Calculated properties

Hf3O5 (I-4m2) by r2SCAN -> computed minimum vertical gap between the valence and conduction bands 1.28 eV
NaCaMgSbTe (P3m1) by r2SCAN -> bulk modulus B_0 36 GPa